Computed values

Compound & Space group & Functional & Remark & Total spin moment [μB/formula unit] \\
\hline
NiCdZn2O4 & Amm2 & WC & another spin order may be lower & 2.04 \\
CsBa4Si5 & Pmmn & r2SCAN+rVV10 & the magnetic order is undecided & 0.25 \\
Ba2ScMoO6 & I4/mmm & r2SCAN+U & - & 0.00 \\
Sr2FeCrO6 & I4mm & r2SCAN+U & - & 6.0 \\
Ti6Nb2Se & P-62m & r²SCAN & - & 0.00 \\
CuZnPu2O8 & Cmmm & r2SCAN+U & - & 0.00 \\
Ba8BiP4 & C2/m & r2SCAN+rVV10 & - & 0.89 \\
RbPbMgCl6 & P-31c & r2SCAN+rVV10 & - & 0.00 \\
Cr2TaO6 & P-31m & r2SCAN+U & - & 5.00 \\
Rh2Co3PtAl2 & Pmmm & r²SCAN & another spin order may be lower & 6.62 \\
L12 FePt3 & - & GGA-PBE & not the ground state & 4.31 \\
Li4CuGa2SbS8 & Pc & r2SCAN+rVV10 & - & 0.00 \\
ZrMnSi & P-62m & r²SCAN & - & 2.7 \\
antiperovskite La3AlN & - & r2SCAN+rVV10 & - & 0.00 \\
InCr3Ga2O9 & Cmcm & r²SCAN & another spin order may be lower & 9.0 \\
NdAg6Zn6 & Immm & r²SCAN & 4f moments left out & 0.00 \\
CuAu-ordered Ga2AsP & - & r²SCAN & - & 0.00 \\
Fe3Co4Si & I4/mmm & r²SCAN & - & 15.72 \\
Zr3RhS & Cmcm & r²SCAN & - & 0.00 \\
LaMn2Ge2 & I4/mmm & TPSS & other calculations of this phase find no net moment & 4.22 \\
Y2AlCoO6 & P-6m2 & GGA-PBE & not the ground state & 1.85 \\
spinel cadmium iron oxide & - & SCAN & other calculations of this phase find no net moment & 10.00 \\
RbSbBrF3 & P-1 & r²SCAN & - & 0.00 \\
LaCo4Si & Cmmm & GGA-PBEsol & other calculations of this phase find no net moment & 2.87 \\
Zn5CN2 & R-3m & r2SCAN+rVV10 & - & 0.00 \\
WC-type zirconium monotelluride & - & r2SCAN+D4 & - & 0.00 \\
D019 Fe3Ga & P63/mmc & GGA-PBEsol & - & 6.34 \\
SnGeS2 & P21/c & r2SCAN+rVV10 & - & 0.00 \\
BaCo2Ge2O8 & P1 & r²SCAN & another spin order may be lower & 8.00 \\
Co2ScO6 & P-31m & HSE & another spin order may be lower & 3.00 \\
Ta6RhTe & Cmcm & GGA-PBEsol & - & 0.00 \\
Hf2VS3Te3 & P3m1 & r2SCAN+rVV10 & another spin order may be lower & 1.27 \\